First-principles data

Crystal, Symmetry, Theory, Remark, Total magnetic moment per formula unit [μB]
V₂TaCrNb₂C₆, "C2, monoclinic", GGA-PBEsol, not the ground state, 1.24
BaCo₆Ni₃As₅, "P6₃/mmc, hexagonal", GGA-PBE, another spin order may be lower, 1.29
Mg₈Os₃SiH₁₈, "Cmmm, orthorhombic", r²SCAN, -, 0.00
CuBe₃, "P4̄m2, tetragonal", GGA-PBE, -, 0.00